{"compound": "rutile GeO2", "space_group": "P42/mnm", "system": "carriers: electrons", "method": "a model fitted to full electron-phonon transport (PBEsol, on bands fitted to HSE06's)", "best power factor with electrons, as a mean over directions, by a model fitted to full matrix elements [μW/(cm K²)]": 6.1}